Crystal  Symmetry  Method  Remark  Total spin moment [μB/formula unit]
LiSnAs  P63mc  r2SCAN  -  0.00
UAl2  Fd-3m  r2SCAN  other calculations of this phase find no net moment  2.98
MnN  I4/mmm  BEEF-vdW  -  0.00
GdPt2  Fd-3m  r2SCAN  -  7.1
IrIn2BiO8  Cmmm  HSE06  other calculations of this phase find no net moment  2.00
LaZrGe2  P21/m  r2SCAN+rVV10  -  0.00
PbCu2S2  I4/mmm  r2SCAN  -  0.00
MgPtSi  P21/c  r2SCAN  -  0.00
BaRuPb2O6  R-3  HISS  another spin order may be lower  2.0
Cu3MoO3  Cmmm  r2SCAN  -  0.00
Zr2NbGe2  P4/mbm  r2SCAN  -  0.00
KN5  Cmcm  r2SCAN  -  0.00